Calculated properties

Compound, Symmetry, Theory, Result
GaInPSb, Pmm2, SevenNet-l3i5+D3(BJ) (machine-learned potential), unit cell volume 107.7 Å³; number of atoms in the cell 4; volume per atom 26.92 Å³
Al3Ir2Si, Cm, DFT (r2SCAN), unit cell volume (12 atoms) 177.6 Å³
Ge2Se3, P-3m1, optB86b-vdW, unit cell volume (Z = 1) 111.0 Å³; volume per atom 22.19 Å³
BiSb, P63/mmc, PBE+D3(BJ), unit cell volume 128.8 Å³; number of atoms in the cell 4
Ni4Ag3, I4/mmm, DFT (PBEsol), unit cell volume (14 atoms) 183.2 Å³
AlInPSb, R3m, DFT (PBEsol), unit cell volume (hexagonal axes) 324.1 Å³; number of atoms in the cell 12; volume per atom 27.01 Å³
SnGe, Imm2, MACE-MPA-0 (machine-learned potential), unit cell volume (16 atoms) 467.2 Å³
RuNi3Sb3, Cmcm, r²SCAN+rVV10, unit cell volume 453.3 Å³; number of atoms in the cell 28; volume per atom 16.19 Å³
BaSeHI, C2/m, r²SCAN+rVV10, unit cell volume 553.8 Å³; number of formula units Z 4
Li3WO3F3, R3, PET-OMat-S+D3(BJ) (machine-learned potential), "unit cell volume (hexagonal axes, 30 atoms) 312.7 Å³"
MgZn2O3, P3m1, DFT (PBE), unit cell volume 73.77 Å³; number of atoms in the cell 6
PtSrSi3, I4mm, DFT (r2SCAN), unit cell volume 185.0 Å³; number of formula units Z 2
PdZn2F6, P-31m, DFT (r2SCAN), unit cell volume (Z = 1) 109.9 Å³; volume per atom 12.21 Å³
EuRaF5, C2/c, DFT (r2SCAN), unit cell volume 456.4 Å³; number of formula units Z 4; volume per atom 16.30 Å³
CoLi3F6, Pna21, r²SCAN+U, unit cell volume 394.8 Å³; number of atoms in the cell 40; volume per atom 9.870 Å³
Cu2ZnSiSe4, I-42m, r²SCAN+rVV10, unit cell volume (16 atoms) 333.4 Å³; volume per atom 20.84 Å³
V5Mo, Cmmm, PET-OMat-S (machine-learned potential), unit cell volume 165.7 Å³; number of formula units Z 2
TiMo2Ru, I4/mmm, r²SCAN+SOC, unit cell volume 241.5 Å³; number of atoms in the cell 16; volume per atom 15.09 Å³
TaRhBa2O6, Fm-3m, DFT (PBEsol), unit cell volume (40 atoms) 520.3 Å³
NbSnK2O6, Fm-3m, DFT (PBEsol), unit cell volume 526.9 Å³; number of atoms in the cell 40
LiFeAsO5H, P-1, r²SCAN+U+rVV10, unit cell volume (Z = 2) 185.0 Å³; volume per atom 10.28 Å³
Mo5Ge3, P63/mcm, hybrid DFT (HSE06), unit cell volume (Z = 2) 241.1 Å³
Ir2Cu2Pd, C2/m, PET-MAD-S 1.6 (machine-learned potential), unit cell volume 134.7 Å³; number of formula units Z 2
IrAsO4, C2/c, DFT (PBEsol), unit cell volume (Z = 4) 280.8 Å³
Mo2TbNa3O6, C2/m, r²SCAN+U, unit cell volume 297.8 Å³; number of formula units Z 2
Sn2Ir2Ba, Fddd, PET-OMAD-S (machine-learned potential), unit cell volume 976.8 Å³; number of atoms in the cell 40
TiNi2Al, Fm-3m, DFT (LDA), unit cell volume (Z = 4) 192.0 Å³
PVO4, Cmmm, DFT (PBEsol), unit cell volume 102.8 Å³; number of formula units Z 2; volume per atom 8.566 Å³
TiTa2Hf2Se10, P3m1, vdW-DF-cx, unit cell volume (Z = 1) 342.5 Å³
NbBa2O4, I4/mmm, r²SCAN+rVV10, unit cell volume 223.0 Å³; number of atoms in the cell 14
AlCaF5, Immm, SevenNet-0 (machine-learned potential), unit cell volume (Z = 2) 193.5 Å³
LuAsO4, P4/nbm, PET-OMAD-S (machine-learned potential), unit cell volume 136.6 Å³; number of atoms in the cell 12